Q: What does HSE06+D3 give for monoclinic Mo1 S3 Se1 Te2 W2 (space group Cm)?
A: The unit cell volume is 370.0 Å³ and the number of formula units Z is 2.

Q: What does PET-OMAD-S (machine-learned potential) give for orthorhombic C1 Ge3 Pb4 (space group Amm2)?
A: The unit cell volume is 482.1 Å³ and the number of atoms in the cell is 16.

Q: What does GGA-PBEsol give for rhombohedral Al1 Ga1 P2 (space group R3m)?
A: The unit cell volume (hexagonal axes, 12 atoms) is 243.5 Å³.

Task: estimate the AM05 result for rocksalt LaSb.
Answer: volume of the unit cell 270.4 Å³, number of formula units Z 4 and volume per atom 33.80 Å³